| crystal | theory | isotropic part of the ¹³C hyperfine tensor at C1 [MHz] | number of nuclear spins usable as memories per center | T2* (Ramsey) [µs] |
|---|---|---|---|---|
| VV⁰ in 3C-SiC with back Sn at (0, −2, −2)% strain, 2% ¹³C and 2.5% ²⁹Si | VASP (HSE06) and PyCCE | 100 | 0.438 | 2.06 |